With r2SCAN, we obtain for Ni2Y5Sb (I4/mcm) a shear modulus of 24.6 GPa, a Young's modulus of 65.7 GPa, a Poisson ratio of 0.34, a density of 5.81 g/cm³, a hydrostatic bulk modulus of 67.0 GPa and a universal anisotropy index of 0.63.
Calculations on InZnHf2 (P4/mmm) with r2SCAN yield a shear modulus of 47.7 GPa, a Young's modulus of 125 GPa, a Poisson ratio of 0.31, a density of 11.4 g/cm³, a hydrostatic bulk modulus of 111 GPa and a universal anisotropy index of 0.77.
Calculations on ZnAlON (Pmc21) with r2SCAN yield a shear modulus of 72.6 GPa, a Young's modulus of 190 GPa, a Poisson ratio of 0.31, a density of 4.58 g/cm³, a hydrostatic bulk modulus of 162 GPa and a universal anisotropy index of 0.31.
With r2SCAN+rVV10, we obtain for alpha-BeSO4 a shear modulus of 38 GPa and a Young's modulus of 86 GPa.
Calculations on Pt2PdTe4 (C2/m) with r2SCAN yield a shear modulus of 23.5 GPa, a Young's modulus of 63.9 GPa, a Poisson ratio of 0.36, a density of 9.89 g/cm³, a hydrostatic bulk modulus of 69.5 GPa and a universal anisotropy index of 0.68.
With r2SCAN, we obtain for GaNiLu (Pnma) a shear modulus of 36 GPa and a Young's modulus of 99 GPa.
With r2SCAN+rVV10, we obtain for Bi2Rb2O5 (P4/mmm) a shear modulus of 45 GPa and a Young's modulus of 111 GPa.
Calculations on Bi2FeO7Se2Cl3 (P21/m) with r2SCAN+U+rVV10 yield a shear modulus of 24.6 GPa, a Young's modulus of 63.1 GPa, a Poisson ratio of 0.28, a density of 5.66 g/cm³, a hydrostatic bulk modulus of 45.3 GPa and a universal anisotropy index of 1.1.
With r2SCAN+rVV10, we obtain for Li3V4O12 (P-1) a shear modulus of 50 GPa and a Young's modulus of 127 GPa.
With r2SCAN, we obtain for Sn4AuCs3 (Pmmn) a shear modulus of 8 GPa and a Young's modulus of 19 GPa.
With r2SCAN, we obtain for ZrScSe3 (P-6c2) a shear modulus of 36.0 GPa, a Young's modulus of 85.7 GPa, a Poisson ratio of 0.19, a density of 5.08 g/cm³, a hydrostatic bulk modulus of 45.1 GPa and a universal anisotropy index of 0.43.
Calculations on Cu5ScY4 (P4/mmm) with r2SCAN yield a shear modulus of 38.7 GPa, a Young's modulus of 99.6 GPa, a Poisson ratio of 0.29, a density of 5.97 g/cm³, a hydrostatic bulk modulus of 78.2 GPa and a universal anisotropy index of 0.01.